Simulation summary

Compound  Space group  Functional  Remark  Result
(010) Ga$_{3}$GeCN$_{3}$ surface  Pm  r2SCAN  may be polar  E$_{surf}$ 2.3 J m⁻²
Ba8In2Ga  P-1  r2SCAN  -  K$_{0}$ 15 GPa
HfGa2Al  I4/mmm  r2SCAN  -  Fermi-level DOS including spin-orbit effects 0.26 per eV per atom
Co4Fe4Pd3PtNi4  C2/m  HSE06  -  computed energy gap 0.0 eV